Calculations on CoNi$_2$Si$_6$ (cobalt nickel silicide) in Immm, no. 71 with GGA-PBE yield a cell volume of 235.9 Å³ and a number of atoms in the cell of 18.

With r²SCAN, we obtain for intermetallic AlIn$_3$ in P6$_3$/mmc, no. 194 a cell volume of 192.5 Å³, a number of formula units Z of 2 and a volume per atom of 24.06 Å³.

With r²SCAN, we obtain for CsNaCl2 in R-3m a cell volume (hexagonal axes) of 371.3 Å³ and a number of formula units Z of 3.

With r²SCAN, we obtain for Ru2ZnTe in Fm-3m a cell volume of 240.3 Å³ and a number of atoms in the cell of 16.

With r²SCAN, we obtain for intermetallic PdAg$_3$ in I4/mmm, no. 139 a cell volume (8 atoms) of 133.0 Å³.

With r2SCAN+rVV10, we obtain for antifluorite rubidium telluride in Fm-3m, no. 225 a cell volume of 612.0 Å³ and a number of formula units Z of 4.

Calculations on CSi$_5$ in P2/c, no. 13 with GGA-PBEsol yield a cell volume (Z = 2) of 194.4 Å³ and a volume per atom of 16.20 Å³.

With PET-MAD-S 1.6 (machine-learned potential), we obtain for CaPb2SnTe4 in P4/mmm a cell volume (Z = 1) of 270.9 Å³.